monoclinic platinum tin fluoride PtSnF6 in #12
functional: r2SCAN+rVV10
principal component of the electric field gradient at the tin site: -22.1 ×10²¹ V/m²
EFG asymmetry parameter η at the Sn site: 0.06

tetragonal YbB2C in #135
functional: r2SCAN meta-GGA
remark: metallic, and in good metals electrons carry most of the heat
ratio of bulk to shear moduli (K/G): 1.19
P-wave velocity V_P: 6.52 km/s
shear wave velocity: 4.11 km/s
average acoustic velocity: 4.52 km/s
T_D: 615 K
amorphous limit of the lattice thermal conductivity: 1.7 W/(m K)

(211) cubic protactinium phosphide Pa3P4 surface in #220
functional: r2SCAN meta-GGA
surface energy γ: 1.35 J/m^2

(10-10) hexagonal rubidium silver oxide Rb3AgO surface in #194
functional: r2SCAN meta-GGA
E_vac − E_VBM: 2.85 eV

triclinic intermetallic Mg2Ag2Au5 in #2
functional: r2SCAN meta-GGA
cell volume per atom: 17.4 Å³/atom

Li2CeSnS4 in P2/m
functional: r2SCAN meta-GGA
mean Bader atomic volume of lithium: 4.0 Å3
mean Bader atomic volume of cerium: 19.2 Å3
mean Bader atomic volume of tin: 18.9 Å3
mean Bader atomic volume of sulfur: 30.7 Å3

trigonal Eu2O2S in #164
functional: GGA-PBEsol
E_form: -2.73 eV atom⁻¹

hexagonal ZnSnSSe in #186, (0001) biaxial strain, ε = -1%
functional: r2SCAN+rVV10
hole conductivity effective mass (directional harmonic mean): 0.595 mₑ
energy relative to the unstrained structure: 1.588 meV/atom
mean in-plane normal stress in the tension-positive convention: -0.923 GPa

TiV2C in Cmcm, (010) surface
functional: r2SCAN meta-GGA
surface energy γ: 2.72 J/m^2

film of cubic vanadium nitride (100) on CsCl-type PrCd(100)
functional: r2SCAN+rVV10
work of separation W_sep: 2.14 J/m^2
minimum interfacial distance: 2.45 Å
ΔΦ (VN relative to PrCd): 0.87 eV

tetragonal intermetallic HfNi4Zn8 in #139
functional: r2SCAN meta-GGA
lightness in the CIE L*a*b* color space: 80
CIELAB red-green coordinate a*: 0.00
colour coordinate b*: 3
CIELAB chroma C*: 3

Li3OsBr8 in C222
functional: r2SCAN+rVV10
cell volume per atom: 25.6 Å³/atom

tetragonal UNF in #129
functional: r2SCAN shifted to the HSE06 gap
calculated E_onset − E_g: 0.00 eV
lowest photon energy with direct absorption coefficient α_dir ≥ 10 μm⁻¹: 2.44 eV
direct absorption coefficient at 589 nm: 0.00 per μm
ideal PCE at 0.5 μm absorber thickness (direct transitions only): 13.7 %

HgCdSe2 in Cm, electrons
functional: r2SCAN + SOC
remark: The undoped crystal's own electrons and holes change the coefficient by 10 μV/K or more up to 10¹⁸ per cm³ at 600 K and up to 10¹⁹ at 900 K, and the second set's often at heavier doping and lower temperature too. Those values hang on the gap, and on giving electrons and holes the same relaxation time. r2SCAN usually makes a gap too narrow. HSE06 gives these bands a gap of 0.54 eV
Seebeck coefficient at 900 K and a carrier concentration of 1e+18 cm⁻³: -90 uV/K
Seebeck coefficient at 900 K and a carrier concentration of 1e+19 cm⁻³: -103 uV/K

tetragonal Cd4SSe2Te in #121
functional: GGA-PBEsol
hole conductivity effective mass (directional harmonic mean): 0.168 mₑ
isotropic shear modulus μ (Hill approximation): 15.53 GPa
isotropic Young's modulus in the Voigt–Reuss–Hill (VRH) scheme: 42.31 GPa
c11: 63.16 GPa
c12: 45.01 GPa

Ba2CaPt9 in R-3m
functional: r2SCAN meta-GGA
interband contribution to ε_2 at 0.5 eV: 56
interband contribution to ε_2 at 0.75 eV: 35
interband contribution to ε_2 at 1 eV: 45
interband contribution to ε_2 at 1.25 eV: 32
interband contribution to ε_2 at 1.5 eV: 37
interband contribution to ε_2 at 2 eV: 21